With LDA, we obtain for Co₂PtNiSi₄ (space group Amm2) a total magnetic moment of 0.00 μB/formula unit.
With HSE06+D3, we obtain for CrGa (space group Fd-3m) a total magnetic moment of 0.00 μB/formula unit.
With PBEsol+SOC, we obtain for CrPt (space group P4/mmm) a total magnetic moment of 0.00 μB/formula unit.
With r²SCAN, we obtain for Ag₂HfTiO₅ (space group I4/mmm) a total magnetic moment of 0.00 μB/formula unit.
Calculations on Pd₇InGe₂ (space group I4/mmm) with r²SCAN yield a total magnetic moment of 0.00 μB/formula unit.
With r2SCAN+rVV10, we obtain for MgZn₂Be₃Te₆ (space group C2) a total magnetic moment of 0.00 μB/formula unit.
With r²SCAN, we obtain for Zr3AlC (space group Cmcm) a total magnetic moment of 0.00 μB/formula unit.
Calculations on Tm₁₃In₂ (space group C2/m) with r²SCAN (remark: 4f moments left out; the magnetic order is undecided) yield a total magnetic moment of 0.00 μB/formula unit.
Calculations on Ce₂SeH₄ (space group R3̄m) with r²SCAN (remark: another spin order may be lower) yield a total magnetic moment of 2.00 μB/formula unit.
Calculations on Tl₂CoGeO₆ (space group R3) with r2SCAN+U yield a total magnetic moment of 0.00 μB/formula unit.
Calculations on MoPt₂Se₆ (space group C2/m) with rev-vdW-DF2 (remark: another spin order may be lower) yield a total magnetic moment of 1.50 μB/formula unit.
Calculations on CdFeSeTe (space group R3m) with PBE (remark: not the ground state) yield a total magnetic moment of 3.93 μB/formula unit.